Computed values

TbKGeS$_4$ in P2$_1$, evaluated at temperature T = 300 K | r2SCAN+rVV10 | frequency at 50% cumulative lattice thermal conductivity for 100 nm grains: 39 cm-1 | frequency at 90% cumulative lattice thermal conductivity for 100 nm grains: 134 cm-1
Zr$_3$O in P6$_3$22, evaluated at temperature T = 300 K | r2SCAN meta-GGA | frequency at 50% cumulative lattice thermal conductivity for 100 nm grains: 102 cm-1 | frequency at 90% cumulative lattice thermal conductivity for 100 nm grains: 165 cm-1
Cr$_3$BO$_6$ in Pnma, evaluated at temperature T = 600 K | r2SCAN+U | frequency at 50% cumulative lattice thermal conductivity for 100 nm grains: 127 cm-1 | frequency at 90% cumulative lattice thermal conductivity for 100 nm grains: 245 cm-1
TaAgTeO$_6$ in P-31c, evaluated at temperature T = 300 K | r2SCAN meta-GGA | frequency at 50% cumulative lattice thermal conductivity for 100 nm grains: 62 cm-1 | frequency at 90% cumulative lattice thermal conductivity for 100 nm grains: 255 cm-1
YRhF6 in R-3, at a temperature of 600 K | r2SCAN meta-GGA | frequency at 50% cumulative lattice thermal conductivity for 100 nm grains: 47 cm-1 | frequency at 90% cumulative lattice thermal conductivity for 100 nm grains: 235 cm-1
Hg$_2$BaO$_2$Cl$_2$ in P4/mbm, evaluated at temperature T = 300 K | r2SCAN meta-GGA | frequency at 50% cumulative lattice thermal conductivity for 100 nm grains: 30 cm-1 | frequency at 90% cumulative lattice thermal conductivity for 100 nm grains: 125 cm-1
V$_6$C$_5$ in P3$_1$12, evaluated at temperature T = 300 K | r2SCAN meta-GGA | frequency at 50% cumulative lattice thermal conductivity for 100 nm grains: 163 cm-1 | frequency at 90% cumulative lattice thermal conductivity for 100 nm grains: 224 cm-1
MnGeSe$_3$ in R-3, evaluated at temperature T = 300 K | r2SCAN+rVV10 | frequency at 50% cumulative lattice thermal conductivity for 100 nm grains: 49 cm-1 | frequency at 90% cumulative lattice thermal conductivity for 100 nm grains: 92 cm-1
K2CuTaSe4 in Fddd, at a temperature of 300 K | r2SCAN+rVV10 | frequency at 50% cumulative lattice thermal conductivity for 100 nm grains: 34 cm-1 | frequency at 90% cumulative lattice thermal conductivity for 100 nm grains: 73 cm-1
In$_2$SrBa$_2$O$_6$ in I4/mmm, evaluated at temperature T = 300 K | r2SCAN meta-GGA | frequency at 50% cumulative lattice thermal conductivity for 100 nm grains: 77 cm-1 | frequency at 90% cumulative lattice thermal conductivity for 100 nm grains: 460 cm-1
Cr$_3$Ag$_2$SbS$_8$ in R-3m, evaluated at temperature T = 300 K | r2SCAN meta-GGA | frequency at 50% cumulative lattice thermal conductivity for 100 nm grains: 61 cm-1 | frequency at 90% cumulative lattice thermal conductivity for 100 nm grains: 203 cm-1
Cr$_2$MnSe$_4$ in C2/m, evaluated at temperature T = 300 K | r2SCAN meta-GGA | frequency at 50% cumulative lattice thermal conductivity for 100 nm grains: 76 cm-1 | frequency at 90% cumulative lattice thermal conductivity for 100 nm grains: 145 cm-1
CrFeMgO$_4$ in P4$_1$22, evaluated at temperature T = 300 K | r2SCAN+U | frequency at 50% cumulative lattice thermal conductivity for 100 nm grains: 104 cm-1 | frequency at 90% cumulative lattice thermal conductivity for 100 nm grains: 220 cm-1
antifluorite Rb$_2$O, evaluated at temperature T = 300 K | r2SCAN+rVV10 | frequency at 50% cumulative lattice thermal conductivity for 100 nm grains: 59 cm-1 | frequency at 90% cumulative lattice thermal conductivity for 100 nm grains: 110 cm-1
orthorhombic SnCa$_2$, evaluated at temperature T = 300 K | r2SCAN meta-GGA | frequency at 50% cumulative lattice thermal conductivity for 100 nm grains: 50 cm-1 | frequency at 90% cumulative lattice thermal conductivity for 100 nm grains: 123 cm-1
CuNb2O6 in P-1, at 300 K | r2SCAN meta-GGA | frequency at 50% cumulative lattice thermal conductivity for 100 nm grains: 99 cm-1 | frequency at 90% cumulative lattice thermal conductivity for 100 nm grains: 328 cm-1
post-perovskite RuCaO$_3$, evaluated at temperature T = 300 K | r2SCAN meta-GGA | frequency at 50% cumulative lattice thermal conductivity for 100 nm grains: 145 cm-1 | frequency at 90% cumulative lattice thermal conductivity for 100 nm grains: 393 cm-1
Bi$_2$InLiK$_2$ in Ibam, evaluated at temperature T = 300 K | r2SCAN+rVV10 | frequency at 50% cumulative lattice thermal conductivity for 100 nm grains: 31 cm-1 | frequency at 90% cumulative lattice thermal conductivity for 100 nm grains: 98 cm-1
SnP$_2$S$_6$ in R3, evaluated at temperature T = 600 K | r2SCAN+rVV10 | frequency at 50% cumulative lattice thermal conductivity for 100 nm grains: 51 cm-1 | frequency at 90% cumulative lattice thermal conductivity for 100 nm grains: 88 cm-1
ZrCoSbO$_6$ in P4$_2$nm, evaluated at temperature T = 300 K | r2SCAN+U | frequency at 50% cumulative lattice thermal conductivity for 100 nm grains: 97 cm-1 | frequency at 90% cumulative lattice thermal conductivity for 100 nm grains: 269 cm-1
ordered ZnGe$_{0.5}$Si$_{0.5}$As$_2$ in I-42m, evaluated at temperature T = 600 K | r2SCAN meta-GGA | frequency at 50% cumulative lattice thermal conductivity for 100 nm grains: 67 cm-1 | frequency at 90% cumulative lattice thermal conductivity for 100 nm grains: 149 cm-1
Th$_2$N$_2$Se in P-3m1, evaluated at temperature T = 600 K | r2SCAN meta-GGA | frequency at 50% cumulative lattice thermal conductivity for 100 nm grains: 81 cm-1 | frequency at 90% cumulative lattice thermal conductivity for 100 nm grains: 150 cm-1
BeSiP2 in I-42d, at 300 K | r2SCAN meta-GGA | frequency at 50% cumulative lattice thermal conductivity for 100 nm grains: 164 cm-1 | frequency at 90% cumulative lattice thermal conductivity for 100 nm grains: 257 cm-1
YAcO2Se in P4mm, at 600 K | r2SCAN meta-GGA | frequency at 50% cumulative lattice thermal conductivity for 100 nm grains: 60 cm-1 | frequency at 90% cumulative lattice thermal conductivity for 100 nm grains: 218 cm-1
CaMnP2O7 in P-1, No. 2, at a temperature of 600 K | r2SCAN+U | frequency at 50% cumulative lattice thermal conductivity for 100 nm grains: 80 cm-1 | frequency at 90% cumulative lattice thermal conductivity for 100 nm grains: 559 cm-1
HgNa$_4$P$_2$ in R-3m, evaluated at temperature T = 300 K | r2SCAN+rVV10 | frequency at 50% cumulative lattice thermal conductivity for 100 nm grains: 55 cm-1 | frequency at 90% cumulative lattice thermal conductivity for 100 nm grains: 166 cm-1
BaLa4Cu4FeO13 in P4/m, at 300 K | r2SCAN+U | frequency at 50% cumulative lattice thermal conductivity for 100 nm grains: 69 cm-1 | frequency at 90% cumulative lattice thermal conductivity for 100 nm grains: 394 cm-1
Al$_2$BiSe$_4$ in P4/nnc, evaluated at temperature T = 600 K | r2SCAN+rVV10 | frequency at 50% cumulative lattice thermal conductivity for 100 nm grains: 38 cm-1 | frequency at 90% cumulative lattice thermal conductivity for 100 nm grains: 166 cm-1
Sr2CoO2Cl2 in I4/mmm, at 300 K | r2SCAN+U | frequency at 50% cumulative lattice thermal conductivity for 100 nm grains: 82 cm-1 | frequency at 90% cumulative lattice thermal conductivity for 100 nm grains: 277 cm-1
ordered Sr$_{0.5}$Ca$_{0.5}$S in P4/nmm, evaluated at temperature T = 300 K | r2SCAN+rVV10 | frequency at 50% cumulative lattice thermal conductivity for 100 nm grains: 98 cm-1 | frequency at 90% cumulative lattice thermal conductivity for 100 nm grains: 164 cm-1
Ru$_2$Yb$_2$O$_7$ in Fd-3m, evaluated at temperature T = 600 K | r2SCAN meta-GGA | frequency at 50% cumulative lattice thermal conductivity for 100 nm grains: 53 cm-1 | frequency at 90% cumulative lattice thermal conductivity for 100 nm grains: 303 cm-1
MoSrSbO$_6$ in P-31c, evaluated at temperature T = 300 K | r2SCAN+U | frequency at 50% cumulative lattice thermal conductivity for 100 nm grains: 65 cm-1 | frequency at 90% cumulative lattice thermal conductivity for 100 nm grains: 220 cm-1